Calculated properties

Q: What does r²SCAN+rVV10 give for La2AlSb4 in P-4m2, no. 115?
A: The calculated electronic band gap is 0.0 eV.

Q: What does HSE06 give for Na2CdUBr8 in P2/m, no. 10?
A: The calculated electronic band gap is 3.0 eV.

Task: estimate the PBEsol+DMFT result for TaNiCo4 in F-43m (on the lattice of TaIrCo4).
Answer: calculated electronic band gap 0.0 eV

Q: What does r²SCAN give for TaNbPtAu in P4mm?
A: The calculated electronic band gap is 0.0 eV.

Task: estimate the HSE06 result for C2H6ClN3OS in P21/c, no. 14.
Answer: calculated electronic band gap 4.8 eV

Task: estimate the HSE06 result for Ca2TaNbO4F2 in Pbcm.
Answer: calculated electronic band gap 2.5 eV

Task: estimate the HSE06 result for CoV3(PO4)6 in P1.
Answer: calculated electronic band gap 2.5 eV

Q: What does GGA-PBEsol give for NbTe4 in P4/mcc (+1.5% biaxial strain in the (100) plane, other dimensions held)?
A: The calculated electronic band gap is 0.0 eV.
Experimentally, unstrained NbTe4 (P4/mcc) has a band gap of 0 eV (metallic, no gap).

Task: estimate the HSE06 result for Sr3GdRhO6 in R-3c.
Answer: calculated electronic band gap 3.9 eV

Q: What does HSE06 give for Ba2RhIr3Sb4 in P-4m2, no. 115?
A: The calculated electronic band gap is 0.0 eV.

Task: estimate the HSE06 result for Lu2Cu(SO4)2(TeO3)2 in P-1, no. 2.
Answer: calculated electronic band gap 4.4 eV

Task: estimate the HSE06 result for MnAuAsO in P4/nmm.
Answer: calculated electronic band gap 0.0 eV

Task: estimate the HSE06 result for Li2NbVS4 in P-6m2, no. 187.
Answer: calculated electronic band gap 0.6 eV

Q: What does r²SCAN-L give for Hf2Co6B in Fm-3m, no. 225 (+1.5% isotropic strain within the (001) plane)?
A: The calculated electronic band gap is 0.0 eV.

Q: What does HSE06+D3 give for CBr3F3Ge in C2/m, no. 12 (external pressure of 3 GPa)?
A: The calculated electronic band gap is 4.7 eV.

Task: estimate the r²SCAN+SOC result for La3Bi2S in Immm.
Answer: calculated electronic band gap 0.0 eV